Computed values

compound & space group & theory & remark & result \\
\hline
CuAu-ordered InGaSb$_{2}$ & - & GGA-PBEsol & - & conventional cell volume 125.4 Å³; number of formula units Z 1; volume per atom 31.35 Å³ \\
spinel ZnGa2O4 & Fd-3m & GFN1-xTB (tight binding) & - & cell volume V (56 atoms) 654.2 Å³; volume per atom 11.68 Å³ \\
HgZnSSe & P6$_{3}$mc & MACE-MPA-0 (machine-learned potential) & - & unit cell volume 202.5 Å³; number of formula units Z 2 \\
Ti$_{2}$GeN & R$\bar{3}$m & GGA-PBEsol & - & cell volume (hexagonal axes, 12 atoms) 152.2 Å³; volume per atom 12.68 Å³ \\
SiO$_{2}$ & P6$_{2}$22 & optB88-vdW & - & cell volume (9 atoms) 124.3 Å³ \\
zinc-blende AlP & F-43m & LAK & - & unit-cell volume 166.1 Å³; number of atoms in the cell 8; volume per atom 20.77 Å³ \\
C$_{8}$H$_{14}$O$_{4}$ & P1 & rVV10 & - & unit-cell volume (26 atoms) 210.4 Å³ \\
Na$_{2}$LiClBr$_{2}$ & P3m1 & PET-MAD-S 1.6 (machine-learned potential) & - & unit cell volume 137.7 Å³; number of atoms in the cell 6; volume per atom 22.94 Å³ \\
Sr3B2S6 & C2/c & r2SCAN+rVV10 & - & conventional cell volume (Z = 4) 1011 Å³; volume per atom 22.98 Å³ \\
Ba$_{2}$ScSbS$_{6}$ & Fm$\bar{3}$m & LDA & - & unit cell volume 949.8 Å³; number of formula units Z 4 \\
Ba2MgF6 & I4/mmm & PBEsol+D3(BJ) & - & unit-cell volume 256.0 Å³; number of formula units Z 2; volume per atom 14.22 Å³ \\
rock-salt PbTe & Fm-3m & GGA-PBEsol & - & unit cell volume (8 atoms) 265.8 Å³; volume per atom 33.22 Å³ \\
TaNbMo$_{2}$ & Fm$\bar{3}$m & GGA-PBEsol & - & unit cell volume 260.9 Å³; number of formula units Z 4 \\
α-TiO & C2/m & MACE-MPA-0 (machine-learned potential) & - & cell volume V (20 atoms) 217.0 Å³; volume per atom 10.85 Å³ \\
Ni3AuSe & Pm-3m & SOGGA & - & cell volume V 76.00 Å³; number of atoms in the cell 5 \\
V3Pd13 & Amm2 & r²SCAN & - & unit cell volume 468.8 Å³; number of atoms in the cell 32 \\
H$_{2}$HgNCl & Pmma & HSE06+D3 & - & volume of the unit cell 151.3 Å³; number of formula units Z 2 \\
Co$_{2}$CrTe$_{4}$ & P$\bar{4}$2m & rVV10 & not the ground state & unit-cell volume (Z = 1) 182.5 Å³ \\
Na$_{2}$AgAs & Cmcm & r²SCAN & - & cell volume V (16 atoms) 363.6 Å³ \\
Rb$_{2}$NaP & Cmcm & HSE & - & volume of the conventional unit cell (16 atoms) 578.1 Å³; volume per atom 36.13 Å³ \\
4H-Ge & P6$_{3}$/mmc & RPBE & - & volume of the conventional unit cell (8 atoms) 196.1 Å³ \\
RuCu & Pmma & r²SCAN & - & cell volume (Z = 2) 50.97 Å³; volume per atom 12.74 Å³ \\
Ca2AuSb & P4/mmm & GGA-PBEsol & - & unit cell volume (Z = 1) 100.5 Å³ \\
MoPt$_{3}$ & Pmmn & r2SCAN+SOC & - & volume of the conventional unit cell 121.4 Å³; number of formula units Z 2; volume per atom 15.18 Å³ \\